DFT results

Formula & Space group & Method & Local magnetic moment on Cd [μ_B] & Local magnetic moment on O [μ_B] \\
\hline
BaCdIO6 & P312 & r2SCAN & 0.08 & 0.15 \\